Ni2In-type strontium fluoride (at 12 GPa) was studied in HSE06 hybrid DFT, where its computed minimum direct band gap equals 9.002 eV and its 50th-percentile optical transition energy equals 17.38 eV.
ReCoNi2 in Cmcm, orthorhombic was studied in r2SCAN meta-GGA, where its G-modulus equals 100 GPa and its E equals 266 GPa.
Au4Te2SeS in Cm, monoclinic was studied in PET-MAD-S 1.6 (machine-learned potential), where its incompressibility equals 28 GPa.
YTa6Cl18 in R-3 was studied in r2SCAN+rVV10 shifted to the HSE06 gap, where its ordinary-ray index of refraction at a wavelength of 589 nm equals 1.69 and its refractive index along the c axis at 589 nm equals 1.78.
Within r2SCAN+SOC, hole carriers in zinc-blende beryllium oxide is found to have a thermopower at 300 K for a doping level of 1e+18 cm⁻³ of 698 μV/K, a thermopower at 300 K for a doping level of 1e+19 cm⁻³ of 500 μV/K, a thermopower at 300 K for a doping level of 1e+20 cm⁻³ of 305 μV/K and a thermopower at 300 K for a doping level of 1e+21 cm⁻³ of 129 μV/K.
VZn2Ga in P4/mmm, tetragonal was studied in GGA-PBEsol, where its c13 equals 85.91 GPa, its c33 equals 231.1 GPa, its c44 equals 94.08 GPa, its isotropically averaged Drude plasma energy equals 4.180 eV, its ωp (basal plane) equals 4.254 eV and its free-carrier plasma energy in the c direction equals 4.030 eV.
Within r2SCAN+rVV10, cesium europium bromide (CsEuBr3) in Pnma, orthorhombic is found to have an E_form of -2.23 eV per atom.
Ba2Ta15O32 in R-3, rhombohedral was studied in Meep, on r2SCAN, where its WGP extinction ratio at 248 nm equals 14.9 dB and its TM transmittance of the wire-grid polarizer at 248 nm equals 58 %.